- SrZrF<sub>6</sub> (Cmme, no. 67), free holes: r²SCAN + spin-orbit coupling thermopower at room temperature for a doping level of 1e+18 cm⁻³ 700 uV/K, thermopower at room temperature for a doping level of 1e+19 cm⁻³ 502 uV/K, thermopower at room temperature for a doping level of 1e+20 cm⁻³ 309 uV/K, thermopower at room temperature for a doping level of 1e+21 cm⁻³ 146 uV/K
- Mg<sub>2</sub>Pd<sub>3</sub>Bi<sub>2</sub> (R3m, no. 160): DFT-r2SCAN electronic density of states N(E<sub>F</sub>) with SO coupling 0.39 per eV per atom
- ScNiRhPd (Pmmm, no. 47): DFT-r2SCAN formation enthalpy -0.60 eV per atom
- LaTi2MgC (P4/mmm): DFT-HSE06 second-order elastic constant C<sub>44</sub> 36.55 GPa, Poisson's ratio ν<sub>H</sub> in the Hill approximation 0.276, longitudinal acoustic velocity (polycrystalline average) 5.904 km/s, S-wave velocity of the polycrystalline material 3.286 km/s, elastic Debye temperature θ<sub>D</sub> 404.9 K
- MgHgSe2 (Cm), electrons: HSE06 + spin-orbit coupling thermopower at room temperature for a doping level of 1e+18 cm⁻³ -245 uV/K, thermopower at room temperature for a doping level of 1e+19 cm⁻³ -89 uV/K, thermopower at room temperature for a doping level of 1e+20 cm⁻³ -24 uV/K
- La2ZnSb (Amm2): r²SCAN+rVV10 density of states at the Fermi energy 0.75 per eV per atom
- Sc4Ru2GaSn (R-3m): DFT-r2SCAN partial DOS of Sc 3d states at E<sub>F</sub> per eV and Sc atom 0.42, partial DOS of Ru 4d states at E<sub>F</sub> per eV and Ru atom 0.56, partial DOS of Ga 4s states at E<sub>F</sub> per eV and Ga atom 0.074, partial DOS of Ga 4p states at E<sub>F</sub> per eV and Ga atom 0.25, partial DOS of Sn 5s states at E<sub>F</sub> per eV and Sn atom 0.043, partial DOS of Sn 5p states at E<sub>F</sub> per eV and Sn atom 0.16
- Fm-3m TaC(100) on P42/mnm V8N(100): r²SCAN+rVV10 work of separation 4.25 J/m^2, minimum atom–atom distance between film and substrate 2.05 Å, contact potential -1.31 eV
- CuNi<sub>4</sub>O<sub>5</sub> (C2/m, no. 12): r²SCAN+U incompressibility 200 GPa
- AcRhPuO6 (P312): r²SCAN+U V<sub>zz</sub>(Rh) -3.97 ×10²¹ V/m², asymmetry parameter η of the Rh EFG tensor 0.00, V<sub>zz</sub>(Ac) -40.0 ×10²¹ V/m², asymmetry parameter η of the Ac EFG tensor 0.00, V<sub>zz</sub>(O) 6.78 ×10²¹ V/m², asymmetry parameter η of the O EFG tensor 0.79
- InGa<sub>4</sub>P<sub>5</sub> (R3m, no. 160), neutral missing Ga atom (VGa) (site 2 of 4), 30-atom cell: DFT-r2SCAN (remark: doubtful) net spin magnetic moment per cell 0.938 μB, maximum local spin moment 0.246 μB
- BaB<sub>2</sub>S<sub>4</sub> (R-3c, no. 167): r²SCAN and r²SCAN+rVV10 static dielectric constant 7.9
- Rh<sub>2</sub>HfIn (Fm-3m, no. 225): DFT-r2SCAN average atomic basin volume of rhodium from Bader analysis 19.2 Å^3, average atomic basin volume of hafnium from Bader analysis 12.8 Å^3, average atomic basin volume of indium from Bader analysis 15.6 Å^3
- BaMgIn<sub>6</sub> (P4/mmm, no. 123): DFT-r2SCAN V/N 29.0 Å³/atom
- YRh3Ga2 (P6/mmm): DFT-r2SCAN real permittivity ε′ at 633 nm -4.5, imaginary part of the relative permittivity at 633 nm 19
- YScIrPd (F-43m, no. 216): DFT-r2SCAN average Bader charge of Y 1.67 e, average Bader charge of Sc 1.61 e, average Bader charge of Ir -2.05 e, average Bader charge of Pd -1.22 e